DFT results

NaSr2IO6 (P21/c)
functional: PBE
cell volume: 285.2 Å³
number of formula units Z: 2

CdInGaSe4 (I-4)
functional: PET-OMat-S (machine-learned potential)
volume of the conventional unit cell: 398.6 Å³
number of atoms in the cell: 14

La2PtCu (Amm2)
functional: r2SCAN
conventional cell volume: 202.2 Å³
number of formula units Z: 2

columbite TiO2
functional: rigid-ion Morse (force field)
unit cell volume: 124.9 Å³
number of formula units Z: 4

In2SnO5 (Cc)
functional: r²SCAN+rVV10
unit cell volume (Z = 12): 1211 Å³
volume per atom: 12.61 Å³

YThN2 (R-3m)
functional: PBE
unit cell volume (hexagonal axes): 193.4 Å³
number of formula units Z: 3

NaInSe2 (P63/mmc)
functional: r2SCAN
unit-cell volume (8 atoms): 196.0 Å³

TlNiCo3O8 (C2/m)
functional: r²SCAN+U
cell volume: 302.4 Å³
number of atoms in the cell: 26

Ho5GaS4 (I4/m)
functional: r2SCAN
volume of the conventional unit cell: 430.2 Å³
number of atoms in the cell: 20
volume per atom: 21.51 Å³

Cs3PuO4(OH)2·H2O (P21/c)
functional: r2SCAN
unit cell volume (60 atoms): 988.8 Å³

Ba4Ir3Ge5 (R3)
functional: PBE
unit-cell volume (hexagonal axes): 963.7 Å³
number of formula units Z: 3

zircon-type ErVO4
functional: BEEF-vdW
volume of the conventional unit cell: 323.3 Å³
number of formula units Z: 4
volume per atom: 13.47 Å³

Co7ZnB4 (Pmm2)
functional: r2SCAN
cell volume V: 108.1 Å³
number of formula units Z: 1
volume per atom: 9.010 Å³

ordered Hg0.6Zn0.2Cd0.2Se0.2Te0.8 (Cm)
functional: PBEsol
unit cell volume: 655.0 Å³
number of atoms in the cell: 20

La3Bi2Te (Immm)
functional: r2SCAN
volume of the conventional unit cell (12 atoms): 432.6 Å³

CsMgTaO4 (P-1)
functional: r2SCAN
unit cell volume (Z = 2): 231.4 Å³
volume per atom: 16.53 Å³

WRu5N3 (P3m1)
functional: vdW-DF2
unit cell volume: 113.0 Å³
number of atoms in the cell: 9
volume per atom: 12.55 Å³

HfCl2 (Cm)
functional: rVV10
remark: doubtful
volume of the unit cell: 128.6 Å³
number of atoms in the cell: 6
volume per atom: 21.43 Å³

B2 MgAg (Pm-3m)
functional: LDA
cell volume (2 atoms): 33.91 Å³

La2PrInSbAs2 (P4/nmm)
functional: r2SCAN
cell volume V (Z = 2): 426.0 Å³
volume per atom: 30.43 Å³

BaSnO3 (I4/m)
functional: CHGNet 0.3.0 (machine-learned potential)
unit cell volume (40 atoms): 716.7 Å³

Fe2CoNi4 (Imm2)
functional: r2SCAN
conventional cell volume: 153.2 Å³
number of formula units Z: 2
volume per atom: 10.94 Å³

LiBaN (P42/mmc)
functional: PET-MAD-S 1.6 (machine-learned potential)
unit cell volume (6 atoms): 122.8 Å³

Cd3Zn2Se4Te (Imm2)
functional: optPBE-vdW
conventional cell volume: 571.7 Å³
number of formula units Z: 2
volume per atom: 28.59 Å³